SbB5As4O20 (space group I-4) / r2SCAN / volume of the conventional unit cell (60 atoms): 706.8 Å³ / volume per atom: 11.78 Å³
Hf4C2S (space group R-3m) / r2SCAN / volume of the conventional unit cell (hexagonal axes, 21 atoms): 327.2 Å³ / volume per atom: 15.58 Å³
HfK2HF5 (space group Amm2) / optB88-vdW / volume of the conventional unit cell (Z = 2): 239.6 Å³
CoMnSi (space group F-43m) / MACE-MPA-0 (machine-learned potential) / volume of the conventional unit cell (Z = 4): 162.0 Å³
cubic Rb2TeI6 / PBE / volume of the conventional unit cell: 1695 Å³ / number of atoms in the cell: 36
C4H6I2N2Zn (space group Cmcm) / r2SCAN+D3(BJ) / volume of the conventional unit cell (60 atoms): 1013 Å³
Nb2CN (space group P4/nmm) / PBE / volume of the conventional unit cell (8 atoms): 88.32 Å³ / volume per atom: 11.04 Å³
Bi4S2SeTe3 (space group Imm2) / BEEF-vdW / volume of the conventional unit cell: 648.2 Å³ / number of atoms in the cell: 20 / volume per atom: 32.41 Å³
Sn2Ni3Sr (space group C2/m) / r2SCAN / volume of the conventional unit cell (24 atoms): 476.4 Å³ / volume per atom: 19.85 Å³
BiAu3Ag2 (space group R32) / LDA (remark: doubtful: it relaxed to a cell whose proportions differ from the given one's by over 8%) / volume of the conventional unit cell (hexagonal axes): 325.6 Å³ / number of formula units Z: 3 / volume per atom: 18.09 Å³
Pt3IrSi4 (space group I4mm) / PBE / volume of the conventional unit cell: 233.0 Å³ / number of atoms in the cell: 16 / volume per atom: 14.56 Å³
Al2Ga2Na (space group I4/mmm) / LDA / volume of the conventional unit cell: 186.9 Å³ / number of atoms in the cell: 10
In4NPAs2 (space group P-4m2) / BEEF-vdW / volume of the conventional unit cell (8 atoms): 202.6 Å³ / volume per atom: 25.33 Å³
CuAuCdGeS3Te (space group P1) / HSE06 / volume of the conventional unit cell: 187.0 Å³ / number of formula units Z: 1
InAg4La (space group Cmmm) / r2SCAN+SOC / volume of the conventional unit cell (Z = 2): 262.9 Å³
Sn6Cu3La2 (space group I4mm) / PET-OMat-S (machine-learned potential) / volume of the conventional unit cell (22 atoms): 531.9 Å³